DFT results

Task: estimate the r²SCAN result for Cr1 Nb2 Se4 (C2/m).
Answer: energy above the ground-state hull 19 meV/atom, E_coh 4.74 eV per atom, total density of states (TDOS) at EF 0.30 per eV per atom, unrenormalised electronic heat capacity coefficient 5.04 mJ/(mol K²) and theoretical density 6.60 g cm⁻³

Q: What does r²SCAN give for In5 La6 Sn1 (Cmmm)?
A: The energy above the ground-state hull is 49 meV/atom, the E_coh is 3.90 eV per atom, the total density of states (TDOS) at EF is 0.40 per eV per atom, the unrenormalised electronic heat capacity coefficient is 11.4 mJ/(mol K²), the theoretical density is 6.83 g cm⁻³ and the ΔEf with SOC is -0.671 eV per atom.